Computed values

Ta<sub>2</sub>MnFeRu<sub>4</sub> in I4/mmm | r²SCAN | unit cell volume (Z = 2) 233.8 Å³ | volume per atom 14.61 Å³
MgZnPt<sub>2</sub>O<sub>6</sub> in R3 | r²SCAN+D3(BJ) | cell volume (hexagonal axes) 313.7 Å³ | number of formula units Z 3 | volume per atom 10.46 Å³
PdSn2 in Fm-3m | r²SCAN | cell volume V (Z = 4) 272.8 Å³ | volume per atom 22.73 Å³
Ag2NiAl3 in P4/mmm | HSE06 | volume of the conventional unit cell (Z = 1) 88.92 Å³
Mn2FeRuNi2Ga2 in P-4m2 | SevenNet-0 (machine-learned potential) | unit cell volume (Z = 1) 100.4 Å³
HfNbN<sub>2</sub> in P-6m2 | PBEsol | conventional cell volume (Z = 1) 43.51 Å³
iron(II) orthogermanate in Fd-3m | PBE+U | volume of the unit cell 623.8 Å³ | number of formula units Z 8 | volume per atom 11.14 Å³
antimony(III) oxychloride in P4/nmm | rev-vdW-DF2 | volume of the unit cell (6 atoms) 106.8 Å³